Calculated properties

formula	symmetry	functional	result
Sc6Ge2SbS3	C2/m	r2SCAN	magnitude of e²qQ/h at the Sb site 25.7 MHz; highest zero-field quadrupole resonance frequency of the Sb nuclei 7.16 MHz
hexagonal VMn₃S₈	P6₃mc, no. 186	r2SCAN	magnitude of e²qQ/h at the V site 2.37 MHz; highest zero-field quadrupole resonance frequency of the V nuclei 0.507 MHz
rhombohedral Ag₄CuS₂	R3̄m, no. 166	r2SCAN	magnitude of e²qQ/h at the S site 1.72 MHz; highest zero-field quadrupole resonance frequency of the S nuclei 0.858 MHz
monoclinic Al(OH)₂Cl·2H₂O	C2/c, no. 15	r2SCAN+rVV10	magnitude of e²qQ/h at the Cl site 2.59 MHz; highest zero-field quadrupole resonance frequency of the Cl nuclei 1.48 MHz
rhombohedral Sc₃Li₃GeS₈	R3̄m, no. 166	r2SCAN	magnitude of e²qQ/h at the Sc site 5.80 MHz; highest zero-field quadrupole resonance frequency of the Sc nuclei 1.24 MHz; Vzz at the Ge nucleus -1.59 ×10²¹ V/m²; EFG asymmetry parameter η at the Ge site 0.00; magnitude of e²qQ/h at the Ge site 7.55 MHz; highest zero-field quadrupole resonance frequency of the Ge nuclei 1.26 MHz
orthorhombic MnNbAs	Pnma, no. 62	r2SCAN	magnitude of e²qQ/h at the Mn site 21.8 MHz; highest zero-field quadrupole resonance frequency of the Mn nuclei 6.12 MHz; Vzz at the As nucleus -2.71 ×10²¹ V/m²; EFG asymmetry parameter η at the As site 0.98; magnitude of e²qQ/h at the As site 20.4 MHz; highest zero-field quadrupole resonance frequency of the As nuclei 11.7 MHz
orthorhombic Ca₂CoC₂N₂	Ibam, no. 72	r2SCAN	magnitude of e²qQ/h at the N site 1.12 MHz; highest zero-field quadrupole resonance frequency of the N nuclei 0.925 MHz
orthorhombic CuLaBaSe₃	Cmcm, no. 63	r2SCAN+rVV10	magnitude of e²qQ/h at the La site 13.8 MHz; highest zero-field quadrupole resonance frequency of the La nuclei 2.91 MHz; Vzz at the Cu nucleus -1.53 ×10²¹ V/m²; EFG asymmetry parameter η at the Cu site 0.27; magnitude of e²qQ/h at the Cu site 8.15 MHz; highest zero-field quadrupole resonance frequency of the Cu nuclei 4.13 MHz
Na2CrHf2S6	C2/m	r2SCAN	magnitude of e²qQ/h at the Cr site 24.4 MHz; highest zero-field quadrupole resonance frequency of the Cr nuclei 12.4 MHz; Vzz at the Hf nucleus -5.22 ×10²¹ V/m²; EFG asymmetry parameter η at the Hf site 0.45; magnitude of e²qQ/h at the Hf site 425 MHz; highest zero-field quadrupole resonance frequency of the Hf nuclei 89.2 MHz
hexagonal ZnCuPd₂Ba₄	P6̄m2, no. 187	r2SCAN+rVV10	magnitude of e²qQ/h at the Zn site 20.7 MHz; highest zero-field quadrupole resonance frequency of the Zn nuclei 6.21 MHz
monoclinic PuSr₂K₂O₆	C2/m, no. 12	r2SCAN+U	magnitude of e²qQ/h at the Sr site 65.0 MHz; highest zero-field quadrupole resonance frequency of the Sr nuclei 10.8 MHz
trigonal CoNiAsO₆	P3̄1c, no. 163	r2SCAN+U	magnitude of e²qQ/h at the Co site 108 MHz; highest zero-field quadrupole resonance frequency of the Co nuclei 23.2 MHz; Vzz at the As nucleus 2.66 ×10²¹ V/m²; EFG asymmetry parameter η at the As site 0.00; magnitude of e²qQ/h at the As site 20.0 MHz; highest zero-field quadrupole resonance frequency of the As nuclei 9.99 MHz